Crystal, Symmetry, Method, Result
anglesite (PbSO4), -, r2SCAN, electron mass (along a) 0.62 m_e; electron mass (along c) 0.89 m_e; electron mass (along b) 1.1 m_e
Ca3MgBr6Cl2, C2/m, r²SCAN+rVV10, electron mass (along b) 0.43 m_e; electron mass (at 7° from the normal to the bc plane) 0.45 m_e; electron mass (at 7° from c) 0.86 m_e
C18H22N4O8, P-1, r²SCAN+rVV10, electron mass (along a) 1.6 m_e; electron mass (at 19° from [01−1]) 42 m_e
Pm3LaCs4Se8, R-3m, r²SCAN+rVV10, electron mass (in the ab plane) 0.51 m_e; electron mass (along c) 0.64 m_e
WDyB4, Pbam, r2SCAN, electron mass (along c) 0.38 m_e; electron mass (along a) 0.49 m_e; electron mass (along b) 0.77 m_e
Ga2InTlF8, P-3m1, r2SCAN, electron mass (in the ab plane) 0.77 m_e; electron mass (along c) 0.86 m_e
anatase-type ZrO2, I41/amd, r2SCAN, electron mass (in the ab plane) 0.49 m_e; electron mass (along c) 2.4 m_e
alluaudite-type NaCdIn2P3O12, -, r2SCAN, electron mass (at 5° from c) 0.42 m_e; electron mass (along b) 0.44 m_e; electron mass (at 5° from the normal to the bc plane) 0.51 m_e